Simulation summary

tetragonal GaCuLi2P2 (space group P-4m2); r²SCAN+rVV10; volume of the unit cell: 88.20 Å³; number of formula units Z: 1